{"compound": "CoSc2TiO6", "space_group": "R3", "method": "r2SCAN+U", "electron density of states mass [m_e]": 15, "effective density of conduction states at 300 K [per cm³]": 1.5e+21, "distance to the next conduction band of its spin [eV]": 0.07, "hole mass [m_e]": 21, "hole density of states mass [m_e]": 25, "effective density of valence states at 300 K [per cm³]": 3.1e+21}
{"compound": "monoclinic BaZnPuO₅", "space_group": "No. 15", "method": "r2SCAN", "electron density of states mass [m_e]": 7.1, "effective density of conduction states at 300 K [per cm³]": 4.8e+20, "distance to the next conduction band of its spin [eV]": 0.00, "hole mass [m_e]": 17, "hole density of states mass [m_e]": 10, "effective density of valence states at 300 K [per cm³]": 8.5e+20}
{"compound": "triclinic Sr₅FeMo₄O₁₅", "space_group": "No. 1", "method": "r2SCAN+U", "electron density of states mass [m_e]": 4.2, "effective density of conduction states at 300 K [per cm³]": 2.1e+20, "distance to the next conduction band of its spin [eV]": 0.06, "hole mass [m_e]": 3.6, "hole density of states mass [m_e]": 7.1, "effective density of valence states at 300 K [per cm³]": 4.8e+20}
{"compound": "hexagonal Al₃BC₃", "space_group": "No. 194", "method": "r2SCAN", "electron density of states mass [m_e]": 1.4, "effective density of conduction states at 300 K [per cm³]": 4.2e+19, "distance to the next conduction band [eV]": 0.23, "hole mass [m_e]": 1.3, "hole density of states mass [m_e]": 2.7, "effective density of valence states at 300 K [per cm³]": 1.1e+20}
{"compound": "monoclinic LaAlSe₂", "space_group": "No. 6", "method": "r2SCAN", "electron density of states mass [m_e]": 0.77, "effective density of conduction states at 300 K [per cm³]": 1.7e+19, "distance to the next conduction band [eV]": 0.79, "hole mass [m_e]": 0.30, "hole density of states mass [m_e]": 0.64, "effective density of valence states at 300 K [per cm³]": 1.3e+19}
{"compound": "C16H38I2N4O2", "space_group": "P-1", "method": "r2SCAN+rVV10", "electron density of states mass [m_e]": 14, "effective density of conduction states at 300 K [per cm³]": 1.3e+21, "distance to the next conduction band [eV]": 0.03, "hole mass [m_e]": 4.8, "hole density of states mass [m_e]": 9.3, "effective density of valence states at 300 K [per cm³]": 7.1e+20}
{"compound": "orthorhombic Ag₅(PO₄)F₂", "space_group": "No. 38", "method": "r2SCAN", "electron density of states mass [m_e]": 0.46, "effective density of conduction states at 300 K [per cm³]": 7.8e+18, "distance to the next conduction band [eV]": 3.50, "hole mass [m_e]": 1.8, "hole density of states mass [m_e]": 5.5, "effective density of valence states at 300 K [per cm³]": 3.2e+20}
{"compound": "monoclinic Sr₂Mg₂Sb₃", "space_group": "No. 12", "method": "r2SCAN+rVV10", "electron density of states mass [m_e]": 0.76, "effective density of conduction states at 300 K [per cm³]": 1.7e+19, "distance to the next conduction band [eV]": 0.60, "hole mass [m_e]": 0.44, "hole density of states mass [m_e]": 0.95, "effective density of valence states at 300 K [per cm³]": 2.3e+19}
{"compound": "trigonal Ac₂GeBr₂", "space_group": "No. 164", "method": "r2SCAN+rVV10", "electron density of states mass [m_e]": 1.1, "effective density of conduction states at 300 K [per cm³]": 2.7e+19, "distance to the next conduction band [eV]": 2.21, "hole mass [m_e]": 1.2, "hole density of states mass [m_e]": 7.5, "effective density of valence states at 300 K [per cm³]": 5.1e+20}
{"compound": "CsNaPuBr6", "space_group": "P-31c", "method": "r2SCAN+rVV10", "electron density of states mass [m_e]": 12, "effective density of conduction states at 300 K [per cm³]": 1e+21, "distance to the next conduction band of its spin [eV]": 0.00, "distance to the conduction bottom of the other spin [eV]": 1.13, "hole mass [m_e]": 5.6, "hole density of states mass [m_e]": 3.9}
{"compound": "tetragonal Cs₂MnI₂Br₄", "space_group": "No. 139", "method": "r2SCAN+U+rVV10", "electron density of states mass [m_e]": 0.37, "effective density of conduction states at 300 K [per cm³]": 5.6e+18, "distance to the next conduction band of its spin [eV]": 0.07, "distance to the conduction bottom of the other spin [eV]": 2.63, "hole mass [m_e]": 0.99, "hole density of states mass [m_e]": 2.9}
{"compound": "SrTaO2N", "space_group": "Ama2", "method": "r2SCAN", "electron density of states mass [m_e]": 1.4, "effective density of conduction states at 300 K [per cm³]": 4.3e+19, "distance to the next conduction band [eV]": 0.00, "hole mass [m_e]": 1.2, "hole density of states mass [m_e]": 3.1, "effective density of valence states at 300 K [per cm³]": 1.4e+20}